Calculated properties

When Sc2SeS2 (#71) (300 K) is calculated with DFT-r2SCAN, the lattice thermal conductivity along the a axis is 13 W/(m·K), the b-direction phonon thermal conductivity kph is 9.8 W/(m·K) and the κL along c is 7.7 W/(m·K).

When EuMg(CO3)2 (#148) is calculated with DFT-r2SCAN, the O quadrupolar coupling magnitude is 7.60 MHz and the highest nuclear quadrupole resonance frequency of oxygen is 2.03 MHz.